Calculated properties

1. Mo3Nb4Ta (space group P4/mmm): DFT-r2SCAN unit cell volume 136.1 Å³, number of atoms in the cell 8, volume per atom 17.01 Å³
2. ZnSi5 (space group Cmmm): DFT-PBEsol unit-cell volume 173.9 Å³, number of formula units Z 2
3. SiGe4C (space group P3m1): GFN1-xTB (tight binding) cell volume V (6 atoms) 122.1 Å³, volume per atom 20.35 Å³
4. ThLi2As2 (space group P-3m1): DFT-HSE06 unit cell volume 110.7 Å³, number of atoms in the cell 5